First-principles data

tetragonal VPdRbS4 (I4/mcm) / r2SCAN+rVV10 shifted to the HSE06 gap / n(E ⊥ c) at 589 nm 2.29 / index of refraction along c at a wavelength of 589 nm 3.08